First-principles data

Formula & Symmetry & Theory & Result \\
\hline
RbTl2MnI6 & P1 & r²SCAN+U+rVV10 & thallium 6s density of states at the Fermi energy per eV per thallium atom 0.22; thallium 6p density of states at the Fermi energy per eV per thallium atom 0.022; manganese 3d density of states at the Fermi energy per eV per manganese atom 0.022; iodine 5p density of states at the Fermi energy per eV per iodine atom 0.19 \\
Mo$_{2}$C & P$\bar{3}$1m & r2SCAN meta-GGA & mean coefficient of linear thermal expansion at 1000 K 7.0 ppm/°C; mean coefficient of linear thermal expansion at 1300 K 7.1 ppm/°C \\